DFT results

With SevenNet-0+D3(BJ) (machine-learned potential), we obtain for Bi2GaAlO6 [P-6m2, hexagonal] an average volume per atom of 13.2 Å3/atom.
With r²SCAN+rVV10, we obtain for KPd3H(210) [Pm-3m, cubic] a surface energy γ of 0.78 J m⁻².